Formula	Symmetry	Method	Self-trapping energy for holes [eV]	Self-trapped hole level depth [eV]
RbBe₂(BO₃)F₂	R32, No. 155	r2SCAN meta-GGA	1.13	3.21